Computed values

[r2SCAN] Mg2 S4 Se1 Zn3 (space group I-4m2, #119): cell volume = 428.0 Å³, number of formula units Z = 2
[PBEsol] bcc Au: cell volume (2 atoms) = 34.10 Å³, volume per atom = 17.05 Å³
[r2SCAN] rock-salt InAs: cell volume = 183.5 Å³, number of atoms in the cell = 8
[r2SCAN] RbAgUS3 (space group Cmcm): cell volume (24 atoms) = 636.5 Å³
[PET-OMat-S (machine-learned potential)] GaAlAs2 (space group P3m1): cell volume (4 atoms) = 94.68 Å³
[r2SCAN+rVV10] Li1 Nb1 S4 Tl2 (space group Fddd, #70): cell volume = 1695 Å³, number of atoms in the cell = 64
[r2SCAN] C2 Dy1 Ru4 Sc1 Si2 (space group Amm2, #38): cell volume (Z = 6) = 851.4 Å³, volume per atom = 14.19 Å³
[PBEsol] Mg4 S1 Se1 Te2 (space group Cm, #8): cell volume (32 atoms) = 911.6 Å³, volume per atom = 28.49 Å³